{"formula": "K₆AuCl₅", "sg": "No. 12", "xc": "r²SCAN+rVV10", "calculated direct gap Eg,dir with spin-orbit coupling included [eV]": 4.32}
{"formula": "Ba₃Sb₂O", "sg": "No. 55", "xc": "r²SCAN+rVV10", "calculated direct gap Eg,dir with spin-orbit coupling included [eV]": 0.71}
{"formula": "YTa₃O₉", "sg": "No. 62", "xc": "r2SCAN", "calculated direct gap Eg,dir with spin-orbit coupling included [eV]": 3.23}
{"formula": "Sr2CdSbP", "sg": "Cmc21", "xc": "r²SCAN+rVV10", "calculated direct gap Eg,dir with spin-orbit coupling included [eV]": 0.72}
{"formula": "Tl6O2Se", "sg": "P31m", "xc": "r²SCAN+rVV10", "calculated direct gap Eg,dir with spin-orbit coupling included [eV]": 0.99}
{"formula": "Tl₃PbZn₂F₉", "sg": "No. 164", "xc": "r2SCAN", "calculated direct gap Eg,dir with spin-orbit coupling included [eV]": 3.66}
{"formula": "LaPoBr", "sg": "Pnma", "xc": "r²SCAN+rVV10", "calculated direct gap Eg,dir with spin-orbit coupling included [eV]": 0.32}
{"formula": "Sr₃AlBi₃", "sg": "No. 64", "xc": "r²SCAN+rVV10", "calculated direct gap Eg,dir with spin-orbit coupling included [eV]": 0.09}